Simulation summary

Calculations on cubic Pd$_3$Sb$_2$S$_2$ (I2$_1$3) with r²SCAN yield an E_above_hull of 89 meV atom⁻¹, an atomization energy per atom of 3.69 eV atom⁻¹, an electronic density of states at the Fermi level N(E$_F$) of 0.23 per eV per atom, a bare Sommerfeld coefficient of 3.85 mJ/(mol K²), a density of 7.43 g/cm^3 and a heat of formation with spin-orbit effects included of -0.357 eV atom⁻¹.